* Cr2InB2 (Cmmm): hybrid DFT (HSE06) unit-cell volume (10 atoms) 105.1 Å³
* HfSi2O6 (C222): PET-MAD-S 1.6 (machine-learned potential) unit-cell volume (18 atoms) 303.2 Å³, volume per atom 16.85 Å³
* FeNi (Pm-3m): WC unit-cell volume (Z = 1) 22.37 Å³
* Cs2TlVSe4 (I-42m): mBEEF unit-cell volume (16 atoms) 603.5 Å³
* Na5AlO4 (C2/c): DFT-PBE unit-cell volume 550.4 Å³, number of atoms in the cell 40
* Cd2TeSe (P4/mmm): rev-vdW-DF2 unit-cell volume 102.9 Å³, number of formula units Z 1, volume per atom 25.72 Å³
* BaMg (Pm-3m): hybrid DFT (HSE06) unit-cell volume 83.57 Å³, number of atoms in the cell 2
* Cs3Ga2AlTe6 (I-4m2): r2SCAN+rVV10 unit-cell volume (24 atoms) 862.6 Å³
* NbAl (C2/m): SCAN+rVV10 unit-cell volume (4 atoms) 66.06 Å³
* Cd2AsPSe6 (R3): rVV10 unit-cell volume (hexagonal axes) 781.4 Å³, number of formula units Z 3
* V2CoNi3 (P4/mmm): hybrid DFT (HSE06) (remark: doubtful: the cell isn't fully relaxed) unit-cell volume (Z = 1) 68.56 Å³, volume per atom 11.43 Å³
* Mg2Pd3Zn4 (C2/m): PET-OMat-S (machine-learned potential) unit-cell volume 276.1 Å³, number of formula units Z 2
* Li2FeO3 (Cmc21): r2SCAN+U unit-cell volume 256.1 Å³, number of atoms in the cell 24
* Cu2Zn2Ge (P-3m1): MACE-MPA-0 (machine-learned potential) unit-cell volume 75.82 Å³, number of formula units Z 1, volume per atom 15.16 Å³
* Cd4MgZnSe5Te (Cm): r2SCAN+SOC unit-cell volume 682.0 Å³, number of formula units Z 2
* LiHf3Al2 (Fd-3m): DFT (r2SCAN) unit-cell volume (Z = 16) 1778 Å³
* SrNiGe2 (R-3m): r2SCAN+rVV10 unit-cell volume (hexagonal axes, 12 atoms) 239.4 Å³
* SrO4 (P2/m): TM unit-cell volume 72.70 Å³, number of formula units Z 1, volume per atom 14.54 Å³
* TaPdRhAl (I4/mmm): DFT-PBEsol unit-cell volume 231.8 Å³, number of atoms in the cell 16, volume per atom 14.49 Å³
* Ba2GeS4 (Ama2): r2SCAN+rVV10 unit-cell volume (28 atoms) 800.5 Å³
* Rh2ZnGe (Fm-3m): rSCAN unit-cell volume (16 atoms) 216.2 Å³
* Sr2CoAl6 (Fm-3m): DFT-PBE unit-cell volume (Z = 4) 731.9 Å³
* YGaAlN3 (Cm): DFT-PBEsol unit-cell volume 305.4 Å³, number of formula units Z 4
* LaNiSi2 (Cmcm): DFT-PBE unit-cell volume (16 atoms) 289.7 Å³